DFT results

Calculations on FeIr4 [I4/m] with DFT-LDA (remark: not the ground state) yield a net magnetic moment of 2.40 μB per formula unit.